Calculated properties

r2SCAN+rVV10 predicts that GaSb(110) on top of MgAl2C2(0001) has a work of separation of 0.617 J/m², a shortest distance across of 2.11 Å and an interface dipole of 1.21 eV.
r2SCAN+rVV10 gives Pt(001) on quartz-structured GeO2(0001) (remark: this method failed a lab check: a work of adhesion's change between two substrates) a work of separation of 0.47 J/m², a work of adhesion (at most twice the metal's surface energy) of 0.47 J/m² and a contact angle of 144 degrees.
r2SCAN+rVV10 predicts that CaTiO3(100) on top of La2Si2O7(011), lattice match 2 has a work of separation of 0.934 J/m², a shortest distance across of 2.28 Å and an interface dipole of 0.482 eV.
r2SCAN+rVV10 gives KF(100) on top of cubic LaAlO3(110), lattice match 2 a work of separation of 0.564 J/m², a shortest distance across of 2.45 Å and an interface dipole of -2.04 eV.
r2SCAN+rVV10 predicts that TiN(001) on Ta2C(0001) has a work of separation of 2.98 J/m², a work of adhesion (at most twice the metal's surface energy) of 2.98 J/m², a contact angle of 48 degrees and a spacing of 2.21 Å.
In experiments on Al on Al2O3, the work of adhesion is 0.95 J/m² (liquid metal, at metal's melting point). r2SCAN+rVV10 gives Al(111) on Al2O3(01−12) (corundum structure) (remark: this method failed a lab check: a work of adhesion's change between two substrates) a work of separation of 1.24 J/m², a work of adhesion (at most twice the metal's surface energy) of 1.24 J/m² and a contact angle of 78.2 degrees.
r2SCAN+rVV10 predicts that GaSb(110) on top of ZnRh2O4(110) has a work of separation of 2.13 J/m², a shortest distance across of 1.87 Å and an interface dipole of -0.99 eV.
r2SCAN+rVV10 predicts that InAs(110) on top of LaOS(201) has a work of separation of 0.72 J/m², a shortest distance across of 2.13 Å and an interface dipole of 0.98 eV.
r2SCAN+rVV10 gives Rh(001) on V-terminated SrVO3(001) (remark: this method failed its lab check) a work of separation of 2.32 J/m², a work of adhesion (at most twice the metal's surface energy) of 2.32 J/m² and a contact angle of 104 degrees.
r2SCAN+rVV10 predicts that Pbcn BiVO4(010) on P21/c TaON(100) has a work of separation of 1.73 J/m², a shortest distance across of 2.16 Å and an interface dipole of -0.54 eV.
r2SCAN+rVV10 gives I-42d SiO2(001) on Fd-3m Lu2Ti2O7(100) a work of separation of 2.19 J/m², a shortest distance across of 1.64 Å and an interface dipole of 4.30 eV.
r2SCAN+rVV10 predicts that Si(110) on top of BaAu2O4(112) has a work of separation of 4.33 J/m², a shortest distance across of 1.60 Å and an interface dipole of -0.644 eV.
r2SCAN+rVV10 gives P4/nmm ZrS(001) on P63/mcm Ti5Si3(10-10) a work of separation of 2.55 J/m², a shortest distance across of 2.47 Å and a contact potential of -0.30 eV.
r2SCAN+rVV10 predicts that Li2Se(110) on top of PrOBr(001) has a work of separation of 0.36 J/m², a shortest distance across of 2.57 Å and an interface dipole of 0.00 eV.
r2SCAN+rVV10 gives Pt2Si(112) on top of Cr2AlC(10-10) a work of separation of 2.17 J/m², a shortest distance across of 2.39 Å and a contact potential of 0.95 eV.
r2SCAN+rVV10 predicts that Pnma NdScO3(100) on F-43m GaAs(110) has a work of separation of 1.40 J/m², a shortest distance across of 1.91 Å and an interface dipole of -1.14 eV.